{"compound": "PrPm₅N₆", "space_group": "C2/m", "method": "DFT-r2SCAN", "mean Bader basin volume V_Bader of Pr [Å³]": 18.1, "mean Bader basin volume V_Bader of Pm [Å³]": 17.0, "mean Bader basin volume V_Bader of N [Å³]": 16.4}
{"compound": "SrLa₂AlO", "space_group": "P4/mmm", "method": "r2SCAN+rVV10", "mean Bader basin volume V_Bader of Sr [Å³]": 19.7, "mean Bader basin volume V_Bader of La [Å³]": 26.5, "mean Bader basin volume V_Bader of Al [Å³]": 42.8, "mean Bader basin volume V_Bader of O [Å³]": 13.2}
{"compound": "Sr₂TiPd₄Sb₃", "space_group": "P4̄m2", "method": "DFT-r2SCAN", "mean Bader basin volume V_Bader of Sr [Å³]": 19.1, "mean Bader basin volume V_Bader of Ti [Å³]": 13.9, "mean Bader basin volume V_Bader of Pd [Å³]": 23.5, "mean Bader basin volume V_Bader of Sb [Å³]": 26.3}
{"compound": "Hf₄FeCo₃", "space_group": "I4/mmm", "method": "DFT-r2SCAN", "mean Bader basin volume V_Bader of Hf [Å³]": 14.1, "mean Bader basin volume V_Bader of Fe [Å³]": 17.6, "mean Bader basin volume V_Bader of Co [Å³]": 17.6}
{"compound": "Ga10Si2O19", "space_group": "Cmc21", "method": "DFT-r2SCAN", "mean Bader basin volume V_Bader of Ga [Å³]": 8.1, "mean Bader basin volume V_Bader of Si [Å³]": 2.9, "mean Bader basin volume V_Bader of O [Å³]": 14.2}
{"compound": "Ca₃In₂O₆", "space_group": "Pmc2₁", "method": "DFT-r2SCAN", "mean Bader basin volume V_Bader of Ca [Å³]": 11.5, "mean Bader basin volume V_Bader of In [Å³]": 12.2, "mean Bader basin volume V_Bader of O [Å³]": 14.5}
{"compound": "Mg₆CuIn", "space_group": "I4/mmm", "method": "DFT-r2SCAN", "mean Bader basin volume V_Bader of Mg [Å³]": 16.2, "mean Bader basin volume V_Bader of Cu [Å³]": 27.9, "mean Bader basin volume V_Bader of In [Å³]": 40.6}
{"compound": "Ag₂Ge₃Br₈", "space_group": "C2/m", "method": "r2SCAN+rVV10", "mean Bader basin volume V_Bader of Ag [Å³]": 19.7, "mean Bader basin volume V_Bader of Ge [Å³]": 17.6, "mean Bader basin volume V_Bader of Br [Å³]": 33.4}
{"compound": "CaAu₁₁Sn", "space_group": "C2/m", "method": "DFT-r2SCAN", "mean Bader basin volume V_Bader of Ca [Å³]": 14.5, "mean Bader basin volume V_Bader of Au [Å³]": 20.3, "mean Bader basin volume V_Bader of Sn [Å³]": 16.6}
{"compound": "CsCe2CuTe4", "space_group": "Cmcm", "method": "r2SCAN+rVV10", "mean Bader basin volume V_Bader of Cs [Å³]": 37.3, "mean Bader basin volume V_Bader of Ce [Å³]": 23.0, "mean Bader basin volume V_Bader of Cu [Å³]": 16.9, "mean Bader basin volume V_Bader of Te [Å³]": 45.6}
{"compound": "PdV₃O₉", "space_group": "C2/c", "method": "DFT-r2SCAN", "mean Bader basin volume V_Bader of Pd [Å³]": 12.0, "mean Bader basin volume V_Bader of V [Å³]": 7.8, "mean Bader basin volume V_Bader of O [Å³]": 17.0}
{"compound": "MgZrSn", "space_group": "P4/nmm", "method": "DFT-r2SCAN", "mean Bader basin volume V_Bader of Mg [Å³]": 6.9, "mean Bader basin volume V_Bader of Zr [Å³]": 19.6, "mean Bader basin volume V_Bader of Sn [Å³]": 40.1}
{"compound": "Hf3PdAl3", "space_group": "Cmcm", "method": "DFT-r2SCAN", "mean Bader basin volume V_Bader of Hf [Å³]": 17.3, "mean Bader basin volume V_Bader of Pd [Å³]": 25.6, "mean Bader basin volume V_Bader of Al [Å³]": 16.4}
{"compound": "C₈H₁₆Br₄S₂Te", "space_group": "P2₁/c", "method": "r2SCAN+rVV10", "mean Bader basin volume V_Bader of C [Å³]": 8.9, "mean Bader basin volume V_Bader of H [Å³]": 6.2, "mean Bader basin volume V_Bader of Te [Å³]": 20.4, "mean Bader basin volume V_Bader of S [Å³]": 22.0, "mean Bader basin volume V_Bader of Br [Å³]": 37.8}
{"compound": "Sr₃Co₂TaO₉", "space_group": "C2", "method": "r2SCAN+U", "mean Bader basin volume V_Bader of Sr [Å³]": 15.7, "mean Bader basin volume V_Bader of Co [Å³]": 7.2, "mean Bader basin volume V_Bader of Ta [Å³]": 8.7, "mean Bader basin volume V_Bader of O [Å³]": 12.4}
{"compound": "K-type Eu₂Si₂O₇", "method": "DFT-r2SCAN", "mean Bader basin volume V_Bader of Eu [Å³]": 14.9, "mean Bader basin volume V_Bader of Si [Å³]": 2.8, "mean Bader basin volume V_Bader of O [Å³]": 13.9}